Simulation summary

G0W0 with the Wannier-Mott model (from r²SCAN) gives GeLiS4Sc (Cmcm) (remark: estimated for the indirect exciton, with the direct one at 1.48 eV, and with the binding by the Wannier-Mott model) a calculated optical bandgap at the G0W0/BSE level of 1.19 eV.

G0W0 with the Bethe-Salpeter equation (from r²SCAN) gives Al4FNb3O13 (P3) (remark: estimated for the indirect exciton, with the direct one at 4.33 eV) a calculated optical bandgap at the G0W0/BSE level of 4.23 eV.

G0W0 with the Bethe-Salpeter equation (from r²SCAN) predicts that C18H10O3NSF5 (P2_1) has a calculated optical bandgap at the G0W0/BSE level of 4.42 eV, a lowest direct excitonic transition energy from G₀W₀ and the Bethe–Salpeter equation of 4.47 eV, a calculated exciton binding energy included in the optical gap of 1.36 eV and a first singlet exciton binding energy using G0W0 levels of 1.36 eV.